Computed values

formula; symmetry; system; functional; result
monoclinic AsClSe; C2/m, monoclinic; at 1 gigapascals; DFT (LDA); lowest optical phonon at the zone centre (negative if imaginary) 71.68 cm⁻¹
tetragonal BaLa2Mg3; P4/mmm, tetragonal; -4.5% strain applied along the [110] axis; DFT-PBEsol; lowest optical phonon at the zone centre (negative if imaginary) 58.07 cm⁻¹
AgAl7; Fm-3m; -; PET-OMat-S (machine-learned potential); lowest optical phonon at the zone centre (negative if imaginary) 74.09 cm⁻¹
orthorhombic CsPSSe2; Immm, orthorhombic; +1.6% axial strain along [100] at fixed cross-section; DFT-PBEsol; lowest optical phonon at the zone centre (negative if imaginary) 27.55 cm⁻¹
rhombohedral ordered Sn0.5Ge0.125Si0.375; R3m, rhombohedral; [1-100], [0001] shear strain component = +6.75%; DFT-PBEsol; lowest optical phonon at the zone centre (negative if imaginary) 25.79 cm⁻¹
TiVGe; I4/mmm; -; DFT-PBEsol; lowest optical phonon at the zone centre (negative if imaginary) 132.9 cm⁻¹
monoclinic MnNbTe4; P2/m, monoclinic; -; r²SCAN+rVV10; lowest optical phonon at the zone centre (negative if imaginary) 36.79 cm⁻¹
rhombohedral Al3GaP2Sb2; R3m, rhombohedral; [11-20], [1-100] shear strain component = +1.2%; PET-MAD-S 1.6 (machine-learned potential); lowest optical phonon at the zone centre (negative if imaginary) 44.99 cm⁻¹
AuCu3Zn4; P4/mmm; -; PET-OMat-S (machine-learned potential); lowest optical phonon at the zone centre (negative if imaginary) 75.25 cm⁻¹
cubic CuGeMgPd; F-43m, cubic; -; MACE-MPA-0 (machine-learned potential); lowest optical phonon at the zone centre (negative if imaginary) 80.84 cm⁻¹
Ni2Cu3; C2/m; -; DFT-PBEsol; "lowest optical phonon at the zone centre (negative if imaginary) 180.1 cm⁻¹; electron-phonon coupling constant λ 0.065; electrons' mean free path at 300 K 32.00 nm"
cinnabar-type cadmium telluride; -; biaxially strained by +2.4% in the (10-10) plane, cell otherwise fixed; Stillinger-Weber (force field); lowest optical phonon at the zone centre (negative if imaginary) 32.76 cm⁻¹
hexagonal CoIrV; P63/mmc, hexagonal; biaxially strained by +1.5% in the (0001) plane, cell otherwise fixed; MACE-MPA-0 (machine-learned potential); lowest optical phonon at the zone centre (negative if imaginary) 77.52 cm⁻¹
chalcopyrite zinc silicon nitride; -; biaxial ε∥ = +2%, (110) plane; hybrid DFT (HSE06); lowest optical phonon at the zone centre (negative if imaginary) 178.5 cm⁻¹
trigonal GaHf2Ni4Zn; P-3m1, trigonal; -; PET-OMat-S (machine-learned potential); lowest optical phonon at the zone centre (negative if imaginary) 93.01 cm⁻¹
triclinic Bi2In2OS5; P1, triclinic; biaxial ε∥ = -1.5%, (010) plane; DFT (r2SCAN); "lowest optical phonon at the zone centre (negative if imaginary) 41.87 cm⁻¹; mean electronic relative permittivity 8.932; long-wavelength refractive index (mean over directions) 2.989"
trigonal AsCaMg2P; P3m1, trigonal; -; PET-OMat-S (machine-learned potential); "lowest optical phonon at the zone centre (negative if imaginary) 129.8 cm⁻¹; mean lattice thermal conductivity at 300 K 4.625 W/(m K); lattice thermal conductivity across the c axis at 300 K 5.002 W/(m K); lattice thermal conductivity along the c axis at 300 K 3.870 W/(m K); mean lattice thermal conductivity at 300 K with a single isotope of each element 4.681 W/(m K)"
tetragonal Al2RuTi3; P4/mmm, tetragonal; -; MACE-MPA-0 (machine-learned potential); lowest optical phonon at the zone centre (negative if imaginary) 94.35 cm⁻¹
orthorhombic P2SiTa; Amm2, orthorhombic; -; PET-OMAD-S (machine-learned potential); lowest optical phonon at the zone centre (negative if imaginary) 134.4 cm⁻¹
hexagonal CaClNSr; P-6m2, hexagonal; -; DFT-PBEsol; "lowest optical phonon at the zone centre (negative if imaginary) 49.45 cm⁻¹; mean electronic relative permittivity 4.780; long-wavelength refractive index (mean over directions) 2.186; birefringence (extraordinary less ordinary index) -0.103"
monoclinic HfO8PbSr4; P2/m, monoclinic; [001], [010] shear strain component = +6.75%; DFT-PBEsol; "lowest optical phonon at the zone centre (negative if imaginary) 29.91 cm⁻¹; mean electronic relative permittivity 4.372; long-wavelength refractive index (mean over directions) 2.091"
L12 NbRu3; -; +1% strain applied along the [001] axis; DFT (LDA); lowest optical phonon at the zone centre (negative if imaginary) 142.8 cm⁻¹
chalcopyrite zinc tin nitride; I-42d, tetragonal; at 7.5 gigapascals; DFT (LDA); lowest optical phonon at the zone centre (negative if imaginary) 133.8 cm⁻¹
monoclinic NOTa; C2/m, monoclinic; -4.5% axial strain along [001] at fixed cross-section; DFT-PBEsol; "lowest optical phonon at the zone centre (negative if imaginary) 31.97 cm⁻¹; mean electronic relative permittivity 7.584; long-wavelength refractive index (mean over directions) 2.754"
tetragonal AgAuPtZn; P4mm, tetragonal; -; hybrid DFT (HSE06); lowest optical phonon at the zone centre (negative if imaginary) 60.68 cm⁻¹
tetragonal Ge2Ni3Pd; P4mm, tetragonal; -; DFT-PBEsol; "lowest optical phonon at the zone centre (negative if imaginary) 93.34 cm⁻¹; resistivity from phonons at 300 K (in the basal plane) 15.16 μΩ cm; resistivity from phonons at 300 K (along c) 18.92 μΩ cm; electron-phonon coupling constant λ 0.145; electrons' mean free path at 300 K 18.60 nm"
orthorhombic Ba4Pd4SeTe3; Imm2, orthorhombic; biaxial ε∥ = +2%, (010) plane; DFT (r2SCAN); lowest optical phonon at the zone centre (negative if imaginary) 36.88 cm⁻¹
monoclinic Pb2ZrTiO6 (PZT 50/50); Cm, monoclinic; biaxial ε∥ = -3%, (010) plane; HISS; lowest optical phonon at the zone centre (negative if imaginary) 28.01 cm⁻¹
rhombohedral F3Na3O3W; R3, rhombohedral; +2.4% strain applied along the [0001] axis; r²SCAN+D3(BJ)-ATM; "lowest optical phonon at the zone centre (negative if imaginary) 131.5 cm⁻¹; mean electronic relative permittivity 2.389; long-wavelength refractive index (mean over directions) 1.546; birefringence (extraordinary less ordinary index) -0.081"
orthorhombic ordered Rb0.6Li0.4I; Immm, orthorhombic; -; DFT-PBEsol; "lowest optical phonon at the zone centre (negative if imaginary) 23.71 cm⁻¹; mean electronic relative permittivity 3.441; long-wavelength refractive index (mean over directions) 1.855"
trigonal CSi3; P-3m1, trigonal; +3% strain applied along the [11-20] axis; HSE12s; lowest optical phonon at the zone centre (negative if imaginary) 86.46 cm⁻¹
hexagonal AlLuSn; P-6m2, hexagonal; -; DFT (r2SCAN); lowest optical phonon at the zone centre (negative if imaginary) 80.72 cm⁻¹